{"compound": "TlHBr", "space_group": "Immm", "method": "r2SCAN", "static k value": 11.6}
{"compound": "BiVO3", "space_group": "P21/c", "method": "r2SCAN+U", "ΔE to next VB (same spin) [eV]": 0.14}